| Compound | Space group | Method | Result |
|---|---|---|---|
| 2H-WSSe | - | rev-vdW-DF2 | unit cell volume (6 atoms) 116.5 Å³ |
| IrPd | R-3m | HSE06 | unit cell volume (hexagonal axes) 85.57 Å³; number of formula units Z 3; volume per atom 14.26 Å³ |
| rhombohedral AgIn6Ti16Se32 (silver indium titanium selenide) | R3m | r2SCAN | volume of the conventional unit cell (hexagonal axes, Z = 3) 3920 Å³ |
| rhombohedral KNaSn2Cl6 (potassium sodium tin chloride) | R3 | PET-MAD-S 1.6 (machine-learned potential) | cell volume (hexagonal axes) 968.8 Å³; number of formula units Z 3 |
| tetragonal SZO (SrZrO3) | P4mm | MACE-MPA-0 (machine-learned potential) | volume of the unit cell (Z = 1) 74.53 Å³ |
| rhombohedral CdNiTe2 (cadmium nickel telluride) | R-3m | PBEsol | unit cell volume (hexagonal axes) 267.0 Å³; number of atoms in the cell 12 |
| monoclinic Ga11AgO12F12 | C2 | r²SCAN+rVV10 | cell volume 769.7 Å³; number of formula units Z 2 |
| orthorhombic SnPbSeS | Pmm2 | r²SCAN+rVV10+SOC | unit-cell volume (8 atoms) 213.7 Å³ |
| rhombohedral TlAgPbTe2 (thallium silver lead telluride) | R-3m | r²SCAN+rVV10 | cell volume (hexagonal axes) 937.8 Å³; number of atoms in the cell 30; volume per atom 31.26 Å³ |
| rhombohedral Ge3C | R3m | PBEsol | cell volume (hexagonal axes, 12 atoms) 205.1 Å³ |
| orthorhombic intermetallic HfTi3 | Imm2 | PBEsol | cell volume 144.1 Å³; number of formula units Z 2 |
| Ru7Ir3 | P3m1 | MACE-MPA-0 (machine-learned potential) | volume of the conventional unit cell 140.1 Å³; number of formula units Z 1 |
| Pt4GeSi3 | Pm | SevenNet-l3i5 (machine-learned potential) | unit cell volume 126.9 Å³; number of atoms in the cell 8 |
| trigonal GaIn3Se2S2 | P3m1 | r²SCAN+rVV10 | unit cell volume 213.8 Å³; number of formula units Z 1 |
| tetragonal Li2VF6 (lithium vanadium fluoride) | P42/mnm | HSE06 | conventional cell volume (18 atoms) 190.1 Å³ |
| orthorhombic Mn2SnCl6 (manganese tin chloride) | Pnnm | r²SCAN+U | unit cell volume (18 atoms) 454.0 Å³ |